Simulation summary

| formula | space group | theory | result |
|---|---|---|---|
| YIn2BN4 | No. 139 | PET-OMAD-S (machine-learned potential) | cell volume V (16 atoms) 193.2 Å³ |
| AgRhPt2Al4 | No. 99 | PET-OMat-S (machine-learned potential) | cell volume V (Z = 1) 119.2 Å³ |
| Mg9B2N8 | No. 194 | r²SCANh | cell volume V (38 atoms) 468.2 Å³ |
| barium nickel tetrafluoride | No. 36 | r²SCAN+U | cell volume V (Z = 4) 349.2 Å³ |